lithium hexafluorohafnate (P-31m, #162) was studied in hybrid DFT (HSE06), where its B (HSE06) equals 60 GPa, its HSE06 shear modulus G equals 38 GPa and its HSE06 Young's modulus equals 94 GPa.
Within hybrid DFT (HSE06), MgSnF6 (R-3) is found to have a B (HSE06) of 16 GPa, a HSE06 shear modulus G of 27 GPa and a HSE06 Young's modulus of 52 GPa.
NaBa2IO6 (Fm-3m) was studied in hybrid DFT (HSE06), where its B (HSE06) equals 84 GPa, its HSE06 shear modulus G equals 51 GPa and its HSE06 Young's modulus equals 126 GPa.
Within hybrid DFT (HSE06), tantalum dioxyfluoride (P4/mmm, #123) is found to have a B (HSE06) of 195 GPa, a HSE06 shear modulus G of 99 GPa and a HSE06 Young's modulus of 253 GPa. In the lab, TaO2F (Pm-3m) shows a bulk modulus of 36 GPa.
Within hybrid DFT (HSE06), NiBaC2 (P4/nmm, #129) is found to have a B (HSE06) of 59 GPa, a HSE06 shear modulus G of 22 GPa and a HSE06 Young's modulus of 59 GPa.
Within hybrid DFT (HSE06), germanium dioxide (Pnma, #62) is found to have a B (HSE06) of 159 GPa, a HSE06 shear modulus G of 93 GPa and a HSE06 Young's modulus of 233 GPa. In the lab, GeO2 (amorphous) shows a shear modulus of 18 GPa. In the lab, GeO2 (amorphous, vitreous) shows a Young's modulus of 43.3 GPa (298 K). In the lab, GeO2 (tetragonal, P42/mnm) shows a bulk modulus of 259 GPa.
Within hybrid DFT (HSE06), MgZnC2N4 (R-3m, #166) is found to have a B (HSE06) of 111 GPa, a HSE06 shear modulus G of 32 GPa and a HSE06 Young's modulus of 88 GPa.